HgTaF7 (space group Cmcm) | r2SCAN | volume of the conventional unit cell (36 atoms) 648.7 Å³
NaCuO2 (space group Cmc21) | SevenNet-l3i5 (machine-learned potential) | volume of the conventional unit cell 198.1 Å³ | number of atoms in the cell 16
hexagonal DyH3O3 (space group P63/m) | PBE | volume of the conventional unit cell (Z = 2) 125.5 Å³ | volume per atom 8.965 Å³
Sn3SiS8 (space group Immm) | PBE | volume of the conventional unit cell 548.2 Å³ | number of formula units Z 2
Mg2HgGe (space group Fm-3m) | r2SCAN | volume of the conventional unit cell 317.5 Å³ | number of formula units Z 4 | volume per atom 19.84 Å³
Y3Sc5O4 (space group C2) | r2SCAN | volume of the conventional unit cell 416.1 Å³ | number of atoms in the cell 24
La2NiSn2 (space group C2/m) | r2SCAN | volume of the conventional unit cell 550.6 Å³ | number of formula units Z 4
RbBa2Nb3O10 (space group Cmcm) | r2SCAN | volume of the conventional unit cell 925.4 Å³ | number of atoms in the cell 64
cotunnite-type MnF2 (space group Pnma) | r2SCAN+rVV10 (remark: not the ground state) | volume of the conventional unit cell (12 atoms) 126.4 Å³
SrCaRu2P2 (space group Imma) | r2SCAN | volume of the conventional unit cell 553.2 Å³ | number of atoms in the cell 24
Ga2Se2Te (space group I41md) | MS1 | volume of the conventional unit cell (Z = 4) 594.9 Å³
Bi2Po2S (space group R-3m) | r2SCAN+rVV10 | volume of the conventional unit cell (hexagonal axes, 15 atoms) 495.1 Å³
Ca4ZnGa3 (space group Pmm2) | r2SCAN | volume of the conventional unit cell (Z = 1) 206.4 Å³
Ti2Si3C3Sn2 (space group R3m) | LDA | volume of the conventional unit cell (hexagonal axes) 448.3 Å³ | number of atoms in the cell 30 | volume per atom 14.94 Å³
SrNiH3 (space group P63/mmc) | r2SCAN | volume of the conventional unit cell 204.2 Å³ | number of formula units Z 4
Si2CO6 (space group P42/mnm) | r2SCAN+rVV10 | volume of the conventional unit cell (18 atoms) 249.1 Å³ | volume per atom 13.84 Å³